compound; space group; functional; result
cubic perovskite BaZrO3; -; PET-OMAD-S (machine-learned potential); "unit cell volume 73.19 Å³; number of formula units Z 1"
cubic Rb2PtI6; -; r2SCAN; "cell volume 1472 Å³; number of formula units Z 4"
CaRuN3; Cmcm; r2SCAN; "unit cell volume (Z = 4) 273.1 Å³; volume per atom 13.65 Å³"
delafossite CuInO2; R-3m; PET-OMAD-S (machine-learned potential); volume of the unit cell (hexagonal axes, Z = 3) 163.8 Å³
Cs2SnF6; Fm-3m; LDA; "cell volume V (36 atoms) 677.9 Å³; volume per atom 18.83 Å³"
RbHgI3; P2_1/c; r²SCAN+rVV10; cell volume V (20 atoms) 851.2 Å³
La4NiO8; Cmmm; PBEsol; "volume of the conventional unit cell 349.2 Å³; number of formula units Z 2; volume per atom 13.43 Å³"
GdNi; Cmcm; revPBE+D3; "conventional cell volume (8 atoms) 154.1 Å³; volume per atom 19.26 Å³"
Rh4Ni5; I4/mmm; PET-OMat-S (machine-learned potential); unit cell volume (Z = 2) 222.5 Å³
NaBiF4; R-3m; LDA; "volume of the conventional unit cell (hexagonal axes, 18 atoms) 252.6 Å³; volume per atom 14.03 Å³"
TaWMoP3; P-6; PET-OMAD-S (machine-learned potential); "volume of the conventional unit cell 87.41 Å³; number of atoms in the cell 6; volume per atom 14.57 Å³"
Ru2Rh4Ni5; P-1; MACE-MPA-0 (machine-learned potential); "volume of the conventional unit cell 141.2 Å³; number of formula units Z 1; volume per atom 12.84 Å³"